Compound	Space group	Theory	Result
Be2SiO4	R-3	MACE-MPA-0 (a learned potential that was trained on PBE), at its own relaxed structure and not DFT's	cell volume (hexagonal axes, 126 atoms) 1148 Å³; volume per atom 9.110 Å³
orthorhombic tridymite (SiO2)	C222_1, No. 20	DFT-PBE	cell volume 374.7 Å³; number of atoms in the cell 24
ZnCd2Al3Bi3Se3	Cm, No. 8	r2SCAN+D3(BJ)-ATM	conventional cell volume (24 atoms) 695.7 Å³
zinc-blende CdSe	F-43m	AM05	unit cell volume (Z = 4) 227.5 Å³
MnWCl7	P4_2/mmc, No. 131	r2SCAN+rVV10	unit-cell volume (Z = 2) 497.3 Å³
Mg2ZnNiO4	Pm	DFT-PBEsol	volume of the conventional unit cell (Z = 1) 92.93 Å³; volume per atom 11.62 Å³
ordered W0.75Mo0.25Se2	P-6m2, No. 187	HSE06+D3	unit cell volume 227.0 Å³; number of atoms in the cell 12
LaIr3B2	P6/mmm	DFT-PBEsol	unit-cell volume (Z = 1) 81.93 Å³; volume per atom 13.65 Å³
PbFeGe3O7(OH)2·H2O	P21/m	r2SCAN+U	unit-cell volume 403.2 Å³; number of formula units Z 2; volume per atom 10.61 Å³
SeOH2	Pca21	HSE06+D3	unit cell volume 214.5 Å³; number of atoms in the cell 16; volume per atom 13.41 Å³
Mo5Ru	P4/mmm	SevenNet-0 (machine-learned potential)	unit cell volume (Z = 1) 93.78 Å³
TaW3O8	Pmmm, No. 47	DFT-PBEsol	unit-cell volume 133.7 Å³; number of formula units Z 1
Cd2FeSbO6	R3, No. 146	DFT-r2SCAN	volume of the conventional unit cell (hexagonal axes) 370.5 Å³; number of atoms in the cell 30
NaSbO3	P2/m, No. 10	DFT-r2SCAN	volume of the conventional unit cell 63.30 Å³; number of formula units Z 1; volume per atom 12.66 Å³
NbVC	P3m1, No. 156	DFT-PBE	volume of the conventional unit cell 37.78 Å³; number of formula units Z 1; volume per atom 12.59 Å³
Ga2Te4S	C2/m, No. 12	rev-vdW-DF2	cell volume (Z = 2) 411.3 Å³; volume per atom 29.38 Å³
antiperovskite Ca3SnO	Pm-3m, No. 221	DFT-HSE06	cell volume V 112.5 Å³; number of formula units Z 1
ScAg5	P-62m	SOGGA11	cell volume V (Z = 1) 114.4 Å³
SrPd2Cd2	I4/mmm, No. 139	DFT-r2SCAN	volume of the unit cell 227.8 Å³; number of formula units Z 2
ZrSnB2	P3m1	DFT-r2SCAN	unit-cell volume 232.5 Å³; number of formula units Z 4
Al2GeSb2	Pmm2	r2SCAN+rVV10	unit cell volume (Z = 16) 2230 Å³
Pb3ZrTiRuO9	Amm2, No. 38	DFT-r2SCAN	unit cell volume 395.1 Å³; number of formula units Z 2
Sc6Rh7Ga16	Fm-3m, No. 225	DFT-r2SCAN	volume of the unit cell (Z = 4) 1871 Å³
Al2Se3	Cc, No. 9	HISS	volume of the unit cell (20 atoms) 501.0 Å³; volume per atom 25.05 Å³
GaSnBr3	R-3, No. 148	optB86b-vdW	unit-cell volume (hexagonal axes, 30 atoms) 1041 Å³
YMgScS4	Imma, No. 74	DFT-r2SCAN	unit cell volume (28 atoms) 647.9 Å³
Ti2Co2Pd2GaAl	P-4m2, No. 115	PET-OMat-S (machine-learned potential)	cell volume V 112.1 Å³; number of formula units Z 1
MgHfSe3	P-31m	DFT-r2SCAN	unit cell volume 238.1 Å³; number of formula units Z 2; volume per atom 23.81 Å³
Si3C	P-4m2, No. 115	DFT-PBEsol	unit-cell volume 58.26 Å³; number of formula units Z 1; volume per atom 14.56 Å³
Sr2CaTeO6	C2/m	PET-OMat-S (machine-learned potential)	unit cell volume (Z = 2) 288.4 Å³; volume per atom 14.42 Å³
AgPS3	Immm	PET-OMAD-S (machine-learned potential)	volume of the unit cell 455.0 Å³; number of formula units Z 4; volume per atom 22.75 Å³
TaWO4	P-42_1m, No. 113	DFT-r2SCAN	unit cell volume 138.4 Å³; number of formula units Z 2